Computed values

## RaGa(BO3)F2 [P63/m, hexagonal]
r²SCAN results
nearest-neighbour bond length d(B–O): 1.37 Å
nearest-neighbour bond length d(Ga–O): 1.86 Å
nearest-neighbour bond length d(Ga–F): 1.96 Å
nearest-neighbour bond length d(Ra–F): 2.90 Å